Calculated properties

Calculations on GaIn5Sb6 (space group P3m1) with PET-OMAD-S (machine-learned potential) yield a conventional cell volume of 403.1 Å³ and a number of atoms in the cell of 12.
Calculations on Mg2PtAl (space group P63/mmc) with DFT (PBEsol) yield a cell volume V (Z = 2) of 140.6 Å³.
With r2SCAN+rVV10, we obtain for FeNiPd7 (space group Fmm2) a volume of the unit cell (36 atoms) of 506.0 Å³.
With DFT (r2SCAN), we obtain for Mn5Cr2N2 (space group C2/m) a unit cell volume of 221.4 Å³, a number of atoms in the cell of 18 and a volume per atom of 12.30 Å³.
With PET-OMat-S (machine-learned potential), we obtain for CoTeO (space group P4/nmm) (remark: doubtful: it relaxed to a cell whose proportions differ from the given one's by over 8%) a volume of the unit cell (Z = 2) of 120.7 Å³.
With DFT (PBE), we obtain for TaAuRb2Se4 (space group Fddd) a conventional cell volume (64 atoms) of 2173 Å³.
Calculations on germanium with PBE+D3 yield a unit cell volume of 191.2 Å³ and a number of atoms in the cell of 8.
Calculations on Tl2Pb3ThTe6 (space group C2/m) with r2SCAN+rVV10 yield a conventional cell volume (24 atoms) of 848.6 Å³.